Calculated properties

trigonal MoTeSe (space group P-3m1, trigonal)
functional: rev-vdW-DF2
barrier to sliding, at the harder gap if there are two: 4.95 meV/Å²